Calculated properties

yttrium gold silicide (Y₂Au₃Si) (Fmmm) by r²SCAN -> dNN(Au–Si) 2.45 angstrom, dNN(Y–Au) 3.10 angstrom
intermetallic Pd₂PtSn₈ (P-1) by r²SCAN -> dNN(Pt–Sn) 2.66 angstrom, dNN(Pd–Sn) 2.69 angstrom
tantalum iridium germanide (TaIrGe) (F-43m) by r²SCAN -> dNN(Ir–Ge) 2.59 angstrom, dNN(Ta–Ir) 2.59 angstrom
ThGeI₆ (P-31m) by r2SCAN+rVV10 -> dNN(Ge–I) 3.03 angstrom, dNN(Th–I) 3.08 angstrom
yttrium gold zinc silicide (Y₃Au₂Zn₂Si₄) (Immm) by r²SCAN -> distance between nearest silicon atoms 2.33 angstrom, dNN(Au–Si) 2.40 angstrom, dNN(Zn–Si) 2.50 angstrom, dNN(Y–Au) 3.11 angstrom, dNN(Y–Si) 3.12 angstrom
lead copper iridium oxide (PbCuIrO₅) (C2/m) by r2SCAN+U -> dNN(Ir–O) 1.90 angstrom, dNN(Cu–O) 1.92 angstrom, dNN(Pb–O) 2.36 angstrom
In₂MoO₄(TeO₃)₂ (P2₁/c) by r2SCAN+rVV10 -> dNN(Mo–O) 1.73 angstrom, dNN(Te–O) 1.91 angstrom, dNN(In–O) 2.11 angstrom
Mg2B25 (P-4n2) by r²SCAN -> distance between nearest boron atoms 1.68 angstrom, dNN(Mg–B) 2.13 angstrom
rhombohedral Gd₂Fe₁₇ by r²SCAN -> distance between nearest iron atoms 2.39 angstrom, dNN(Gd–Fe) 3.01 angstrom
intermetallic MgMn₃Pd₁₂ (P4/mmm) by r²SCAN -> dNN(Mn–Pd) 2.75 angstrom, distance between nearest palladium atoms 2.75 angstrom, dNN(Mg–Pd) 2.76 angstrom
intermetallic Y₃Pd₂CuAl₃ (P-62m) by r²SCAN -> dNN(Cu–Al) 2.59 angstrom, dNN(Pd–Al) 2.80 angstrom, dNN(Y–Cu) 2.92 angstrom
Tl3LaAc2Te6 (C2/m) by r2SCAN+rVV10 -> dNN(La–Te) 3.24 angstrom, dNN(Ac–Te) 3.32 angstrom, dNN(Tl–Te) 3.47 angstrom